Computed values

Compound; Space group; System; Functional; Result
RuAlSr₂O₆; Fm-3m, cubic; -; r2SCAN; "bulk over shear modulus 1.61; longitudinal sound speed 7.64 km/s; transverse sound speed 4.45 km/s; mean sound speed 4.94 km/s; Debye temperature 653 K; minimum lattice thermal conductivity 1.8 W/(m K)"
Al₂GaN₃; Amm2, orthorhombic; in the unit cell of InAl₂N₃; r2SCAN; hole mass (harmonic mean over directions) 0.405 m_e
Cu₂La₂O₅; C2/m, monoclinic; -; HSE06; "electronic permittivity 4.81; refractive index 2.19; birefringence 0.471; reflectance below the gap 0.140; electronic polarisability 16.9 Å³ per formula unit"
Re2BrCl8; C2/m; -; r2SCAN+rVV10; states at Fermi level with spin-orbit coupling 0.44 per eV per atom
Ti3Ir; Fm-3m; -; r2SCAN; "mean Bader charge (Ti) 1.07 e; mean Bader charge (Ir) -3.22 e"
PtRu₅Y₆; Immm, orthorhombic; -; r2SCAN; energy of formation -0.48 eV/atom
LaMgFe2Al7; Pbam; (100) surface, ending in Al over Mg; r2SCAN; moment within spheres of topmost atoms (Fe) 2.10 μB
Al₃Fe₂Mn; Cmmm, orthorhombic; -; r2SCAN; energy of formation -0.29 eV/atom
IrCr₂BiO₈; Cmmm, orthorhombic; -; r2SCAN+U; "sizes of spin moments (with spin-orbit coupling, Cr) 2.32 μB; sizes of spin moments (with spin-orbit coupling, Ir) 0.59 μB; net spin moment (with spin-orbit coupling) 4.20 μB per formula unit"
Ba4Cu3ScO9; Pm-3n; -; r2SCAN; "interband ε2 (3 eV) 1.1; interband ε2 (5 eV) 1.9"
K3GdF6; P21/c; -; r2SCAN and HSE06; "strongest infrared line 347 cm-1; strongest infrared line's intensity 317 km/mol; total infrared intensity 1895 km/mol; highest polar longitudinal frequency 441 cm-1"
FeOHCl; P2₁/c, monoclinic; -; r2SCAN+U+rVV10; "exfoliation energy 28.0 meV/Å²; exfoliation energy 69 meV/atom; layer ionisation energy 5.57 eV; layer electron affinity 2.17 eV"